{"formula": "Au₂Tl₂P₂Se₆", "sg": "C2/m", "xc": "r²SCAN+rVV10 shifted to the HSE06 gap", "theoretical absorption onset energy minus bandgap [eV]": 0.54, "direct absorption onset at α = 10 μm⁻¹ [eV]": 2.67, "linear absorption coefficient (direct transitions, 589 nm) [per μm]": 0.53, "ideal solar cell efficiency η (thickness L = 0.5 μm, direct absorption) [%]": 14.9}
{"formula": "CuYOTe", "sg": "P4/nmm", "xc": "PET-OMat-S (machine-learned potential)", "Voigt–Reuss–Hill shear modulus [GPa]": 26.62, "Hill-averaged Young's modulus [GPa]": 71.16, "elastic stiffness coefficient c11 [GPa]": 156.5, "elastic stiffness coefficient c12 [GPa]": 41.66, "elastic stiffness coefficient c13 [GPa]": 44.98, "elastic stiffness coefficient c33 [GPa]": 93.72}
{"formula": "TiZrThO₆", "sg": "Cm", "case": "+1.6% uniaxial strain along [100], other dimensions held", "xc": "DFT (r2SCAN)", "energy difference ΔE with respect to the unstrained lattice [meV atom⁻¹]": 2.647, "uniaxial stress (tension positive) [GPa]": 3.828}
{"formula": "CuLuBaSe₂S", "sg": "Cmcm", "xc": "r²SCAN shifted to the HSE06 gap", "RI at 589 nm (along a)": 2.72, "refractive index at 589 nm for light polarized along b": 2.65, "c-axis refractive index at 589 nm": 2.69}
{"formula": "CdMgSe₂", "sg": "R3m", "case": "-1.2% uniaxial strain along [0001]", "xc": "hybrid DFT (HSE06)", "theoretical Eg [eV]": 2.32}
{"formula": "Fe₂ScSi₂", "sg": "Pbcm", "xc": "DFT (r2SCAN)", "conduction-band density-of-states effective mass [mₑ]": 6.2, "effective DOS Nc (T = 300 K) [per cm³]": 3.8e+20, "splitting between the lowest CB and the next like-spin CB [eV]": 0.00, "effective mass of holes [mₑ]": 0.70, "density of states effective mass of holes [mₑ]": 1.4, "effective DOS Nv (T = 300 K) [per cm³]": 4.2e+19}
{"formula": "cotunnite hafnium oxide", "sg": "Pnma", "case": "n-type conduction", "xc": "HSE06+SOC", "thermopower S with 1e+18 carriers/cm³ at 900 K [μV/K]": -618, "thermopower S with 1e+19 carriers/cm³ at 900 K [μV/K]": -420, "thermopower S with 1e+20 carriers/cm³ at 900 K [μV/K]": -227, "thermopower S with 1e+21 carriers/cm³ at 900 K [μV/K]": -74}
{"formula": "WInOF₂", "sg": "P4/mmm", "xc": "r²SCAN+U", "conduction-band density-of-states effective mass [mₑ]": 0.42, "effective DOS Nc (T = 300 K) [per cm³]": 6.8e+18, "splitting between the lowest CB and the next like-spin CB [eV]": 2.60, "effective mass of holes [mₑ]": 2.0, "density of states effective mass of holes [mₑ]": 5.6, "effective DOS Nv (T = 300 K) [per cm³]": 3.3e+20}
{"formula": "Ba5Sr2Au4", "sg": "C2/m", "xc": "DFT (r2SCAN)", "Fermi-level density of states [per eV per atom]": 0.72}
{"formula": "AuAg₃S₂", "sg": "I4₁32", "xc": "DFT (r2SCAN)", "remark": "without LO-TO splitting", "highest Γ-point phonon frequency [cm^-1]": 306}
{"formula": "Ir₂CuTe₄", "sg": "Fd3̄m", "xc": "DFT (r2SCAN)", "Cu 3d partial density of states at the Fermi level per eV per Cu atom": 0.25, "Ir 5d partial density of states at the Fermi level per eV per Ir atom": 0.54, "Te 5s partial density of states at the Fermi level per eV per Te atom": 0.003, "Te 5p partial density of states at the Fermi level per eV per Te atom": 0.66}
{"formula": "AlMn₃N", "sg": "Pm3̄m", "xc": "DFT (r2SCAN)", "ρ_calc [g/cm^3]": 5.62, "energy relative to competing phases [meV atom⁻¹]": 236, "cohesive energy (E_coh) [eV/atom]": 4.03, "DOS at EF [per eV per atom]": 0.23}